## LaV₂O₆(IO₃) in Pbcm, N_O center, site 4d at 0.46 0.78 0.25
r²SCAN with HSE06 band edges results
remark: further charges may be stable
emission width at 300 K (electron capture at charge 0): 0.64 eV